DFT results

## B<sub>4</sub>NP<sub>3</sub> (P-43m, #215)
PET-MAD-S 1.6 (machine-learned potential) results
unit cell volume: 81.40 Å³
number of atoms in the cell: 8
volume per atom: 10.18 Å³